Calculated properties

crystal; space group; system; functional; remark; result
rhombohedral Pb3GeSe4; R3m, #160; -; r2SCAN+rVV10; -; "effective mass of holes in the a–b plane 0.36 m0; m*h,∥c 0.28 m0"
Ti5GaTe2; I4/mcm; -; r²SCAN; -; total spin magnetic moment with spin-orbit coupling 0.70 μB per formula unit
tetragonal Ta2VB2; P4/mbm, #127; -; r²SCAN; -; "absorptive part of the interband relative permittivity at 3 eV 16; absorptive part of the interband relative permittivity at 5 eV 12"
hexagonal Sc3Pd2AuIn3; P-62m, #189; -; r²SCAN; -; "width of the hyperbolic region 0.14 eV; mean imaginary part of the interband dielectric function from 800 to 2500 nm 26"
cubic RuPt7; Fm-3m, #225; -; r²SCAN; -; "nearest-neighbour spacing d(Pt–Pt) 2.78 Å; shortest Ru–Pt bond length 2.78 Å"
orthorhombic NbW3Mo2; Imma, #74; -; r²SCAN; -; electronic density of states N(EF) with SO coupling 0.40 per eV per atom
WN; Cm; -; r²SCAN; -; C46 40.7 GPa
hexagonal Cr2MoVN4; P-6m2, #187; biaxially strained by -0.75% in the (0001) plane; r2SCAN+rVV10; -; "N(E) within ~0.2 eV of EF 0.453 states/eV per atom; ΔE vs. the undeformed cell 2.170 meV per atom; mean biaxial stress (tension positive) -5.639 GPa"
monoclinic Ra2Ti6O11N2; Cm, #8; -; r²SCAN; -; "average volume of radium atoms by Bader partitioning 27.0 Å3; average volume of titanium atoms by Bader partitioning 7.1 Å3; average volume of oxygen atoms by Bader partitioning 13.7 Å3; average volume of nitrogen atoms by Bader partitioning 13.4 Å3"
orthorhombic FePtNi3; Cmcm, #63; -; PET-OMat-S (machine-learned potential); -; formation energy from the elements -0.11 eV/atom
cubic LaPdSb; F-43m, #216; -; r2SCAN with spin–orbit coupling; -; "valence-band spin-orbit splitting ΔSO 0.30 eV; SOC-induced valence-band spin splitting 0.00 meV; conduction band spin-splitting energy 3 meV"
orthorhombic Na2CuScF7; Pnma, #62; -; r²SCAN; -; mh* (∥ b) 9.7 m0
rhombohedral rhodium(III) fluoride; R-3c, #167; hole carriers; HSE06 with spin–orbit coupling; -; "(PF/τ)_max (300 K) 16 ×10¹⁰ W/(m K² s); (PF/τ)_max (600 K) 22 ×10¹⁰ W/(m K² s); (PF/τ)_max (900 K) 23 ×10¹⁰ W/(m K² s)"
tetragonal In2SbP; P-4m2, #115; -; TASK; -; CBM effective mass 0.05 m0
C14H32B2MnO18; P-1; -; r2SCAN+rVV10; -; "average volume of manganese atoms by Bader partitioning 10.1 Å3; average volume of hydrogen atoms by Bader partitioning 2.9 Å3; average volume of boron atoms by Bader partitioning 1.9 Å3; average volume of carbon atoms by Bader partitioning 10.3 Å3; average volume of oxygen atoms by Bader partitioning 17.6 Å3"
Lu2CoAl3; P63/mmc; (0001) surface, ending in half a plane of Lu over 3 Al; r²SCAN; -; workfunction 2.79 eV
IrN2Cl4; P-1; -; r2SCAN+rVV10; -; net magnetization 0.00 μB/atom
tetragonal KTlSe2; I4/mcm, #140; -; HSE; -; computed band gap 1.90 eV
tetragonal TiNbSb; P4/nmm, #129; -; r²SCAN; -; mean atomic volume 18.7 A^3/atom
orthorhombic Cu3VSe2S2; Cmm2, #35; T = 300 K; r²SCAN; -; "cubic anharmonic force as a percentage of the harmonic force at classical thermal displacements 20; four-phonon scattering as a percentage of all scattering of heat-carrying phonons 13; wave-like tunneling share of κL in percent 0.00"
orthorhombic Li5Mo7N12; Cmc21, #36; -; r²SCAN; -; computed band gap 0.00 eV
orthorhombic Pb2CdSe2Te; Immm, #71; -; r²SCAN; -; formation energy from the elements -0.57 eV/atom
monoclinic K3La(PO4)2; P21/m, #11; -; r²SCAN; "has imaginary modes; without LO-TO splitting"; highest optical phonon frequency at Γ 1102 cm-1
trigonal BaBiRuO6; P312, #149; -; r²SCAN; -; effective mass of holes in the a–b plane 18 m0
CaPt3O6; Cmmm; temperature: 300; Boltzmann equation in PET-MAD, on a structure that the potential relaxed and DFT didn't; -; "mean LTC at 300 K (phonon Boltzmann equation, machine-learned force field) 46.38 W/m·K; lattice thermal conductivity along the most conductive direction at 300 K from the Boltzmann transport equation with a machine-learned potential 56.62 W/m·K; lowest directional lattice thermal conductivity at 300 K from the Boltzmann transport equation with a machine-learning interatomic potential 35.77 W/m·K; ratio of largest to smallest principal lattice thermal conductivity at 300 K from the phonon Boltzmann equation with a machine-learnt potential 1.58; orientation-averaged phonon thermal conductivity at 300 K excluding phonon-isotope scattering (BTE with MLIP force constants) 47.04 W/m·K; mean relative phonon linewidth at 300 K (BTE, machine-learning potential) 0.60 %"
monoclinic YRuGeSi; P21/m, #11; -; r²SCAN; -; mean atomic volume 18.3 A^3/atom
orthorhombic HfTa5; Cmmm, #65; -; r²SCAN; -; "width of the hyperbolic region 0.00 eV; mean imaginary part of the interband dielectric function from 800 to 2500 nm 38"
cubic IrP3(100) grown on tetragonal ZrO2(001); -; -; r2SCAN+rVV10; -; "W_sep 0.76 J m⁻²; shortest distance across the interface 1.64 Å; interface dipole Δ 0.92 eV"
monoclinic La4N2Te2Se; C2/m, #12; -; r2SCAN+rVV10; -; "electric field gradient Vzz at Se -5.12 ×10²¹ V/m²; EFG asymmetry parameter η at the Se site 0.75"
ZrSe2; P21/m; -; r²SCAN; -; specific heat at constant volume at 298 K 0.285 J g⁻¹ K⁻¹
rutile-structured SnO2(110) with a Ti(0001) overlayer; -; -; r2SCAN+rVV10; "the interface didn't stay intact; this method failed its lab check"; "W_sep 6.20 J m⁻²; metal–substrate work of adhesion Wa (not exceeding 2σ_metal) 4.81 J m⁻²; angle of contact 0 deg"
tetragonal Y2Rh4Ga3Al; P-4m2, #115; -; r²SCAN; -; "Y 4d projected DOS at the Fermi level (states/eV per Y atom) 0.60; Rh 4d projected DOS at the Fermi level (states/eV per Rh atom) 0.35; Ga 4s projected DOS at the Fermi level (states/eV per Ga atom) 0.044; Ga 4p projected DOS at the Fermi level (states/eV per Ga atom) 0.37; Al 3p projected DOS at the Fermi level (states/eV per Al atom) 0.42"